Calculations on tetragonal AgHgInF6 (space group P42nm) with r2SCAN meta-GGA yield an energy offset between the first and second valence bands of 0.00 eV. With r2SCAN+rVV10, we obtain for Im-3m Ra(111) on R-3m Bi2Te2Se(0001) (remark: this method failed a lab check: work of separation) a work per unit area to separate the interface into two free surfaces of 0.83 J/m².